Calculated properties

According to HSE06 hybrid DFT, neutral Va_As (site 1 of 2) in B₄PAs₂Sb (R3m) (periodic cell with 32 atoms) (remark: doubtful: the cell, or its vacuum, may be too small for this result) has a theoretical widest gap in the density of states around E_F of 1.408 eV, a theoretical energy gap between occupied and unoccupied states of 1.408 eV and a maximum atom-resolved spin moment of 0.398 μ_B. At the HSE06 hybrid DFT level, VFrTe₂ (C2/c) (remark: doubtful) shows a theoretical widest gap in the density of states around E_F of 0.636 eV and a theoretical energy gap between occupied and unoccupied states of 0.636 eV. According to M11, neutral Fᵢ in SrSiO₃ (Pm3̄m) (periodic cell with 40 atoms) (remark: doubtful: a hybrid seldom loses a moment, so this one has probably kept a false state from its start) has a theoretical widest gap in the density of states around E_F of 5.083 eV, a theoretical energy gap between occupied and unoccupied states of 0.000 eV, a total spin magnetic moment of the cell of 0.000 μ_B and a maximum atom-resolved spin moment of 0.000 μ_B. According to HSE06 hybrid DFT, Ir_Sn in SnZnCu₂S₄ (I4̄) (substitution level 1/4) (remark: doubtful: the run may have ended in a false, metastable or unconverged electronic or spin state) has a theoretical widest gap in the density of states around E_F of 0.233 eV and a theoretical energy gap between occupied and unoccupied states of 0.000 eV. According to vdW-DF-C09, C substituting for Se in chalcopyrite CuGaSe2 (I-42d) (1 in 20) has a theoretical widest gap in the density of states around E_F of 0.357 eV and a theoretical energy gap between occupied and unoccupied states of 0.000 eV. In experiments on undoped CuGaSe2 (chalcopyrite, I-42d), the band gap is 1.7 eV (direct). According to vdW-DF2, neutral Clᵢ in PbLiRbCl₆ (P312) (periodic cell with 27 atoms) has a theoretical widest gap in the density of states around E_F of 3.096 eV and a theoretical energy gap between occupied and unoccupied states of 0.102 eV. According to MN15, neutral Oᵢ in Mo₂STe₃ (P3m1) (periodic cell with 24 atoms) (remark: doubtful) has a theoretical widest gap in the density of states around E_F of 1.402 eV and a theoretical energy gap between occupied and unoccupied states of 1.402 eV. According to r2SCAN+D4, Ag substituting for Sr (6-fold site) in Sr3SiO5 (P4/ncc) (1 in 12) has a theoretical widest gap in the density of states around E_F of 3.548 eV and a theoretical energy gap between occupied and unoccupied states of 0.227 eV. According to AM05, AgBC4N4 (P-43m) has a theoretical widest gap in the density of states around E_F of 4.312 eV and a theoretical energy gap between occupied and unoccupied states of 4.312 eV. At the DFT (PBEsol) level, neutral Va_Se in Ga₂Na₂O₂SSe (Pm) (periodic cell with 32 atoms) shows a theoretical widest gap in the density of states around E_F of 2.022 eV and a theoretical energy gap between occupied and unoccupied states of 2.022 eV. According to HSE06 hybrid DFT, neutral Va_Tl (site 2 of 2) in Tl₂RbCsI₄ (P2/m) (periodic cell with 32 atoms) has a theoretical widest gap in the density of states around E_F of 3.478 eV, a theoretical energy gap between occupied and unoccupied states of 0.000 eV, a total spin magnetic moment of the cell of 0.999 μ_B and a maximum atom-resolved spin moment of 0.101 μ_B. According to CAM-B3LYP, P_As (site 3 of 4) in Al₃Ga₂In₂As₇ (Cm) (substitution level 1/14) has a theoretical widest gap in the density of states around E_F of 4.183 eV and a theoretical energy gap between occupied and unoccupied states of 4.183 eV. At the PBE0 level, a neutral Rb interstitial in Rb2ZnGe (Cmcm) (32-atom cell) shows a theoretical widest gap in the density of states around E_F of 0.619 eV and a maximum atom-resolved spin moment of 0.026 μ_B. At the MN15-L level, neutral Va_I (next to 1 Rb and 5 Tl) in Tl₃RbI₄ (Cmmm) (periodic cell with 32 atoms) shows a theoretical widest gap in the density of states around E_F of 2.104 eV and a theoretical energy gap between occupied and unoccupied states of 0.000 eV. According to r2SCAN meta-GGA, Pt_Ag in Ag₃NO₃Se (R3c) (substitution level 1/12) has a theoretical widest gap in the density of states around E_F of 0.616 eV and a theoretical energy gap between occupied and unoccupied states of 0.000 eV. At the MS1 level, a neutral Br-on-Sn antisite in Na2MnSnBr6 (R3) (40-atom cell) (remark: doubtful) shows a theoretical widest gap in the density of states around E_F of 1.699 eV and a theoretical energy gap between occupied and unoccupied states of 0.000 eV.